DFT results

Calculations on CsCl-type ruthenium monoaluminide (biaxial ε∥ = -1%, (001) plane) with DFT-r2SCAN yield a density of states within about 0.2 eV of the Fermi level of 0.732 states/eV per atom, a mean Fermi velocity of 5.925 10⁵ m/s, a Drude plasma energy (mean over directions) of 8.120 eV, a Drude plasma energy (in the basal plane) of 8.105 eV, a Drude plasma energy (along c) of 8.150 eV and a resistivity times mean free path, ρλ (mean over directions) of 5.518 10⁻¹⁶ Ω m².
Calculations on a 2D sheet of TaS₂ (tantalum(IV) sulfide) (2L, θ = 0°, S-over-hollow registry) with DFT-r2SCAN yield a density of states within about 0.2 eV of the Fermi level of 0.716 states/eV per atom.
Calculations on D022 tantalum trialuminide (I4/mmm, No. 139) with PBE+SOC yield a density of states within about 0.2 eV of the Fermi level of 0.151 states/eV per atom and a mean Fermi velocity of 3.291 10⁵ m/s.
With DFT-r2SCAN, we obtain for AgGaSn (R3m, No. 160) a density of states within about 0.2 eV of the Fermi level of 0.365 states/eV per atom and a mean Fermi velocity of 10.73 10⁵ m/s.
With DFT-PBE, we obtain for VNb (Pm3̄m, No. 221) (lattice fixed to that of VMn) a density of states within about 0.2 eV of the Fermi level of 1.273 states/eV per atom.
Calculations on TiTaW₂ (P4mm, No. 99) with DFT-PBE yield a density of states within about 0.2 eV of the Fermi level of 1.192 states/eV per atom and a mean Fermi velocity of 4.135 10⁵ m/s.
Calculations on CuAl (Pmmn, No. 59) (lattice fixed to that of AgAl) with DFT-PBE yield a density of states within about 0.2 eV of the Fermi level of 0.355 states/eV per atom and a mean Fermi velocity of 8.021 10⁵ m/s.
With DFT-r2SCAN, we obtain for hexagonal rhenium diboride a density of states within about 0.2 eV of the Fermi level of 0.197 states/eV per atom.